Formula  Space group  Case  Method  Remark  Result
ordered In0.6Al0.3Ga0.1P  Pm, No. 6  -1.5% biaxial strain in the (100) plane  GLLB-SC  -  calculated minimum direct energy gap 2.030 eV
FeMn5V6  Immm, No. 71  -  r2SCAN with spin–orbit coupling  -  MAE density 0.023 MJ/m³; magnetic anisotropy ΔE 0.0019 meV per magnetic atom; spin magnetization μ₀M 0.14 T
Pd5BaAs3  Cmcm, No. 63  -  r²SCAN  -  maximum ρλ over the transport axes 45.0 ×10⁻¹⁶ Ω m²
SiC2N4 (111) deposited on hexagonal MoS2 (0001)  -  -  r2SCAN+rVV10  -  smallest cross-interface atomic separation 2.33 angstrom
O0.6364Zr0.1818Al0.1818 glass  -  P_O center, mean over sites  HSE06  this method missed its lab check; a learned potential made the glass  vertical trap level above the valence band edge for q = 0 → +1 1.74 eV; E_C − E_t, vertical transition 0 → +1 3.53 eV; vertical trap level above the valence band edge for q = 0 → -1 4.44 eV; E_C − E_t, vertical transition 0 → -1 0.83 eV; vertical trap level above the valence band edge for q = -1 → 0 1.74 eV; E_C − E_t, vertical transition -1 → 0 3.54 eV
Hf2CoGa3  Cm  -  r²SCAN  -  total magnetic moment per atom 0.00 μB/atom
Y4Au5Zn3  Pm  -  r²SCAN  -  Y 4d PDOS at E_F (states/eV/Y atom) 0.92; Au 5d PDOS at E_F (states/eV/Au atom) 0.057; Zn 3d PDOS at E_F (states/eV/Zn atom) 0.007
potassium nitrite  Cm, No. 8  electron transport  HSE06 with spin–orbit coupling  The electrons are so heavy that they may hop rather than move in bands, which the calculation assumes  largest ratio of power factor to scattering time at room temperature 13 ×10¹⁰ W/(m K² s); largest ratio of power factor to scattering time at 600 K 13 ×10¹⁰ W/(m K² s); largest ratio of power factor to scattering time at 900 K 11 ×10¹⁰ W/(m K² s)
Cs2Cr2UO15N2  P-1, No. 2  -  r²SCAN  -  formation energy relative to the convex hull 0.0 meV atom⁻¹; cohesive energy 4.73 eV atom⁻¹; mass density 3.82 g/cm^3; heat of formation with spin-orbit effects included -1.729 eV atom⁻¹
wurtz-kesterite SnZnLi2Se4  -  -  r²SCAN  -  static dielectric constant 8.0
2H-tungsten diselenide  -  Cl_Se-V_Se complex  HSE06  -  association energy for (Cl_Se–V_Se)^+ from Cl_Se^+ + V_Se^0 (positive = bound) 0.14 eV; association energy for (Cl_Se–V_Se)^0 from Cl_Se^+ + V_Se^- (positive = bound) 0.68 eV; association energy for (Cl_Se–V_Se)^- from Cl_Se^0 + V_Se^- (positive = bound) 0.72 eV
CuBa2PoO6  Fm-3m, No. 225  -  r²SCAN  -  modulus of elasticity in shear 61.0 GPa; Young's modulus 158 GPa; Poisson's ratio 0.30; mass density 7.59 g/cm^3; bulk modulus under hydrostatic loading 129 GPa; elastic anisotropy (universal index) 0.68
ordered HgI1.75Br0.25  P-1, No. 2  (001) surface  r2SCAN+rVV10  -  surface IE (semilocal DFT) 6.28 eV; surface semi-local DFT electron affinity (EA) 4.85 eV
Rh6MnNb  P4/mmm, No. 123  -  r²SCAN  -  total magnetic moment per atom 0.00 μB/atom
hexagonal gallium(III) sulfide  P61, No. 169  -  r²SCAN  -  powder SHG coefficient 8.91 pm/V; maximum SHG coefficient d for parallel pump and harmonic polarizations 19.4 pm/V; Miller's rule coefficient Δ 0.100 pm/V
MgCdSe2  I-42d  (103) surface  r²SCAN  -  surface energy per unit area 0.57 J/m^2
Zn2Ti3N  P4132, No. 213  -  r²SCAN  -  total magnetic moment per atom 0.38 μB/atom
Pd2Ba3As4  C2/m, No. 12  -  r2SCAN+rVV10  -  formation energy per atom -1.08 eV atom⁻¹
Ca3Rh2Se6O18  R-3c, No. 167  -  r²SCAN  -  formation energy relative to the convex hull 0.0 meV atom⁻¹; cohesive energy 4.36 eV atom⁻¹; mass density 4.41 g/cm^3
barium plutonate  Pm-3m, No. 221  -  r2SCAN+U  -  V_zz(Ba) 0.39 ×10²¹ V/m²; asymmetry parameter η of the Ba EFG tensor 0.00; magnitude of the Ba quadrupole coupling constant 2.22 MHz; maximum barium nuclear quadrupole resonance (NQR) frequency 1.11 MHz; V_zz(O) -1.11 ×10²¹ V/m²; asymmetry parameter η of the O EFG tensor 0.87
InSb2Se3  P-3m1  -  r2SCAN+rVV10  -  modulus of elasticity in shear 11 GPa; Young's modulus 31 GPa
CeReB4  Pbam  (211) surface, ending in 4 B over ReB2  r²SCAN  -  direction-averaged surface stress (tensile positive) 2.9 N/m
Ge(SeO3)2  P21/c  O vacancy, site 4e at 0.28 0.16 0.98, in the growth that favours it most  r2SCAN with HSE06 band edges  -  formation energy (charge +2, Fermi level at VBM) -2.29 eV; formation energy (charge +1, Fermi level at VBM) -0.56 eV; formation energy (charge 0, Fermi level at VBM) 1.96 eV; formation energy (charge -1, Fermi level at VBM) 6.56 eV; formation energy (charge -2, Fermi level at VBM) 11.24 eV
Ruddlesden-Popper Sr2ZrO4  I4/mmm  holes  r2SCAN with spin–orbit coupling  -  thermopower S with 1e+18 carriers/cm³ at 900 K 815 μV K⁻¹; thermopower S with 1e+19 carriers/cm³ at 900 K 617 μV K⁻¹; thermopower S with 1e+20 carriers/cm³ at 900 K 419 μV K⁻¹; thermopower S with 1e+21 carriers/cm³ at 900 K 229 μV K⁻¹
Ni3Rb2Te4  Fmmm, No. 69  -  r2SCAN+rVV10 shifted to the HSE06 gap  -  calculated absorption onset relative to the band gap 0.64 eV; direct-transition absorption onset at α = 10 × 10⁴ cm⁻¹ 2.09 eV; direct-transition absorption coefficient α(589 nm) 11 per μm; maximum theoretical PV efficiency for a 0.5-micrometer-thick absorber (direct absorption only) 17.3 %
ScAg2YS4  P2/m, No. 10  -  r²SCAN  -  energy offset between the first and second valence bands 0.16 eV
VCrAs4  Cm  -  r²SCAN  -  DOS(E_F) 0.23 per eV per atom
ordered MgZn0.5Cd0.5PtO4  Imm2, No. 44  -1% uniaxial strain along [010]  r²SCAN  -  lattice parameter a 6.022 angstrom; unit-cell parameter b 6.165 angstrom; lattice parameter c 8.719 angstrom; mass density 7.638 g/cm^3; mean nearest-neighbour distance 2.008 angstrom; min. Mg–1NN distance 2.024 angstrom
Sn4In2Ba3  C2/m, No. 12  -  r²SCAN  -  D(E_F) with spin-orbit interaction 0.13 per eV per atom
Ga4MgO7  C2/c, No. 15  -  r²SCAN  -  lowest optical phonon frequency at Γ (imaginary shown as negative) 78.24 cm^-1; relative permittivity ε_r (electronic contribution, averaged over directions) 3.215; n_∞ (orientational average) 1.793
MgHgSi2P4  I-4  -  r2SCAN with spin–orbit coupling  -  S (undoped, 900 K) -523 μV K⁻¹
Au2SbS2  C2/m, No. 12  p-type carriers  HSE06 with spin–orbit coupling  -  thermopower S with 1e+18 carriers/cm³ at 900 K 658 μV K⁻¹; thermopower S with 1e+19 carriers/cm³ at 900 K 548 μV K⁻¹; thermopower S with 1e+20 carriers/cm³ at 900 K 354 μV K⁻¹; thermopower S with 1e+21 carriers/cm³ at 900 K 171 μV K⁻¹